amorphous Zn33Ga30In23Al14 oxide
functional: r2SCAN+rVV10
remark: a learned potential made the glass
phonon entropy at 300 K: 2.49 k_B per atom
E_ZPE: 67.5 meV atom⁻¹

non-crystalline Sb40S32Se28
functional: r2SCAN+rVV10
remark: a learned potential made the glass
phonon entropy at 300 K: 4.92 k_B per atom
E_ZPE: 27.1 meV atom⁻¹

non-crystalline As50Se50
functional: r2SCAN+rVV10
remark: a learned potential made the glass
phonon entropy at 300 K: 4.98 k_B per atom
E_ZPE: 26.5 meV atom⁻¹

non-crystalline Sb48Te29Se23
functional: r2SCAN+rVV10
remark: a learned potential made the glass
phonon entropy at 300 K: 5.81 k_B per atom
E_ZPE: 18.6 meV atom⁻¹

non-crystalline SiO0.49N
functional: r2SCAN+rVV10
remark: a learned potential made the glass
phonon entropy at 300 K: 1.30 k_B per atom
E_ZPE: 110 meV atom⁻¹

non-crystalline ZrO2-La2O3 (molar ratio 95.3:4.7)
functional: r2SCAN+rVV10
remark: a learned potential made the glass
phonon entropy at 300 K: 2.31 k_B per atom
E_ZPE: 66.7 meV atom⁻¹

a-Co70Si13B12P5
functional: DFT (r2SCAN)
remark: a learned potential made the glass
phonon entropy at 300 K: 3.01 k_B per atom
E_ZPE: 48.0 meV atom⁻¹

non-crystalline B2O3-SiO2 (molar ratio 41.8:58.2)
functional: r2SCAN+rVV10
remark: a learned potential made the glass
phonon entropy at 300 K: 1.67 k_B per atom
E_ZPE: 119 meV atom⁻¹

non-crystalline Ta2O5-Al2O3-HfO2 (molar ratio 54.7:16.2:29.1)
functional: r2SCAN+rVV10
remark: a learned potential made the glass
phonon entropy at 300 K: 2.31 k_B per atom
E_ZPE: 74.4 meV atom⁻¹

non-crystalline Si0.85Ba0.15O0.7N0.76
functional: r2SCAN+rVV10
remark: a learned potential made the glass
phonon entropy at 300 K: 1.71 k_B per atom
E_ZPE: 101 meV atom⁻¹

non-crystalline Te55Ge27Sb18
functional: r2SCAN+rVV10
remark: a learned potential made the glass
phonon entropy at 300 K: 5.76 k_B per atom
E_ZPE: 19.0 meV atom⁻¹

non-crystalline Te64Ge29Sb7
functional: r2SCAN+rVV10
remark: a learned potential made the glass
phonon entropy at 300 K: 5.71 k_B per atom
E_ZPE: 19.7 meV atom⁻¹

non-crystalline Ge42Se30S28
functional: r2SCAN+rVV10
remark: a learned potential made the glass
phonon entropy at 300 K: 4.33 k_B per atom
E_ZPE: 32.8 meV atom⁻¹

amorphous Fe55B25Al20
functional: DFT (r2SCAN)
remark: a learned potential made the glass
phonon entropy at 300 K: 2.69 k_B per atom
E_ZPE: 55.2 meV atom⁻¹

non-crystalline SiO2-Al2O3-P2O5-Y2O3 (molar ratio 79.5:7.2:7.2:6)
functional: r2SCAN+rVV10
remark: a learned potential made the glass
phonon entropy at 300 K: 1.78 k_B per atom
E_ZPE: 100 meV atom⁻¹

amorphous Sn68Ga14Al9In9 oxide
functional: r2SCAN+rVV10
remark: a learned potential made the glass
phonon entropy at 300 K: 2.30 k_B per atom
E_ZPE: 70.4 meV atom⁻¹